Computed values

compound & space group & functional & r²SCAN adhesion energy per unit area on copper (111) [J m⁻²] & r2SCAN wetting ratio with Cu(111) \\
\hline
BeIr$_5$Mg$_2$B$_2$ & P4/mbm, no. 127 & DFT (r2SCAN) & 3.54 & 1.128 \\